Calculated properties

Crystal & Symmetry & System & Theory & Remark & Result \\
\hline
C$_6$H$_{16}$CaN$_{14}$O$_{10}$ & No. 2 & - & r2SCAN+rVV10 shifted to the HSE06 gap & - & refractive index at long wavelengths 1.83; electronic permittivity 3.35; refractive index at 589 nm 2.27; birefringence at long wavelengths 0.781; birefringence at 589 nm 1.735; onset of direct absorption at 1 per μm 2.32 eV \\
CsLiPtCl$_6$ & No. 149 & - & r2SCAN+rVV10 & - & distance to the next valence band 0.01 eV \\
BaEr2O4 & Pnma & - & r2SCAN & 4f levels left out & energy above hull 0.0 meV/atom; density 8.40 g/cm³ \\
CrNiB$_3$(110) & No. 63 & outermost layer Cr, subsurface Ni & r2SCAN & - & moment within spheres of topmost atoms (Cr) 2.75 μB \\
AuRhO$_2$ & No. 194 & - & PBEsol & - & volume 12.4 Å³/atom \\
C$_{16}$H$_{14}$AuI$_3$N$_2$S$_4$ & No. 11 & - & r2SCAN+rVV10 & - & field gradient Vzz (N) -6.24 ×10²¹ V/m²; field gradient's asymmetry (N) 0.10; quadrupole coupling size (N) 3.08 MHz; highest NQR line (N) 2.39 MHz \\
Ta$_2$FeRh & No. 123 & - & r2SCAN with spin–orbit coupling & - & orbital moments (spins along c, Fe) 0.064 μB; orbital moments (spins along a, Fe) 0.055 μB \\
HfGeO$_4$ & No. 125 & neutral oxygen-site vacancy, pure-element reservoirs, 48-atom supercell & optB88-vdW & doubtful: it includes the strain energy of another functional's geometry & defect formation energy 4.09 eV \\
paracelsian-type SrGa$_2$Si$_2$O$_8$ & - & fluorine replacing oxygen, 4e site, x = 0.27, y = 0.64, z = 0.01, in the growth limit that most favours the defect & r2SCAN with HSE06 band edges & - & formation energy with Fermi level in mid gap 0.74 eV \\
NiCo(TeO$_3$)$_2$ & No. 5 & - & r2SCAN+U & - & shear modulus 22.9 GPa; Young's modulus 59.3 GPa; Poisson ratio 0.30; density 5.44 g/cm³; hydrostatic bulk modulus 39.1 GPa; universal anisotropy index 2.8 \\
SnSSe & No. 24 & - & PET-MAD-S 1.6 (machine-learned potential) & - & energy of formation -0.41 eV/atom \\
NH$_4$In(C$_2$O$_4$)$_2$·2H$_2$O & No. 180 & - & r2SCAN+rVV10 shifted to the HSE06 gap & - & refractive index at long wavelengths 1.53; electronic permittivity 2.33; refractive index at 589 nm 1.54; birefringence at long wavelengths 0.045; birefringence at 589 nm 0.046; Abbe number 51 \\
YRhGa$_4$ & No. 51 & - & r2SCAN & - & states at the Fermi level 0.32 per eV per atom \\
LaCuSn$_3$ & No. 65 & - & r2SCAN & - & volume 25.4 Å³/atom \\
Ca$_7$H$_{12}$Cl$_2$ & No. 174 & electrons & r2SCAN with spin–orbit coupling & - & Seebeck coefficient at 600 K (doping 1e+18 per cm³) -800 μV/K; Seebeck coefficient at 600 K (doping 1e+19 per cm³) -602 μV/K; Seebeck coefficient at 600 K (doping 1e+20 per cm³) -404 μV/K; Seebeck coefficient at 600 K (doping 1e+21 per cm³) -210 μV/K \\
CeCoSb2 & P4/nmm & - & r2SCAN & metallic, and in good metals electrons carry most of the heat & bulk over shear modulus 1.12; longitudinal sound speed 3.72 km/s; transverse sound speed 2.37 km/s; mean sound speed 2.61 km/s; Debye temperature 271 K; minimum lattice thermal conductivity 0.58 W/(m K) \\
Y$_2$RhCuGa$_4$ & No. 38 & - & r2SCAN & - & electrons per atom (filled shells, Y 4d) 2.1; band centre from the Fermi level (filled shells, Y 4d) -2.50 eV; electrons per atom (filled shells, Rh 4d) 8.3; band centre from the Fermi level (filled shells, Rh 4d) -2.53 eV; electrons per atom (filled shells, Cu 3d) 9.6; band centre from the Fermi level (filled shells, Cu 3d) -3.49 eV \\
Nb2WO6 & P42/mnm & - & r2SCAN+U & - & energy of formation -2.58 eV/atom \\
Na2GeTeO6 & P-31c & holes & HSE06 with spin–orbit coupling & The holes are so heavy that they may hop rather than move in bands, which the calculation assumes & Seebeck coefficient at 600 K (doping 1e+18 per cm³) 930 μV/K; Seebeck coefficient at 600 K (doping 1e+19 per cm³) 732 μV/K; Seebeck coefficient at 600 K (doping 1e+20 per cm³) 533 μV/K; Seebeck coefficient at 600 K (doping 1e+21 per cm³) 334 μV/K \\
KLi$_2$Sb(100) & No. 59 & 14.2 Å thick film & r2SCAN+rVV10 & doubtful: it includes the strain energy of another functional's geometry & surface energy 0.59 J/m2 \\
Rh$_2$PtTi$_4$ & No. 166 & - & HISS+SOC & - & density of states within about 0.4 eV of the Fermi level 0.756 states/eV per atom \\
Zr$_2$TaSiC$_4$ & No. 156 & gallium replacing silicon, substitution level 1/4 & AM05 & doubtful: it includes the strain energy of another functional's geometry & substitution energy 0.33 eV \\
Y$_2$Pd$_7$Al$_{12}$ & No. 174 & - & r2SCAN & - & energy of formation -0.81 eV/atom \\
Nb$_3$Mo$_2$Co & No. 123 & - & r2SCAN & - & volume 15.9 Å³/atom \\